DFT results

## monoclinic Ag2La2Sr2Se3S3 (#8)
r2SCAN results
ρ: 5.204 g/cm^3
mean nearest-neighbour (NN) spacing: 2.831 angstrom
a: 18.27 angstrom
unit-cell edge length b: 4.183 angstrom
unit-cell parameter c: 8.634 angstrom
lattice angle β of the conventional cell: 104.3 deg

## MnRu2O6 (P-31m)
r²SCAN+U results
ρ: 6.06 g/cm^3
decomposition energy (negative if stable): 60 meV/atom